Cr2GeC MAX phase
functional: SCAN
remark: in its own antiferromagnetic order
magnetic moment: 0.00 μB per formula unit

C1 Fe2 Ga2 Sc1 (P4/mmm)
functional: r²SCAN
magnetic moment per formula unit: 0.00 μB